First-principles data

Compound; System; Method; Defect formation energy at mid-gap [eV]
CuAu-ordered InAlAs₂; C_As, in the growth that favours it most; r²SCAN+rVV10 with HSE06 band edges; 1.72